Computed values

formula	symmetry	method	absorption cross section per unit volume of a small sphere in water from 400 to 700 nm [μm²/μm³]	absorption cross section per unit volume of a small sphere in water from 700 to 1350 nm [μm²/μm³]
hexagonal ordered ScSe0.25S0.75	P63/mmc	r2SCAN	47	4.8
tetragonal ordered Zr3In0.75Ga0.25	P4/mmm	r2SCAN	15	4.4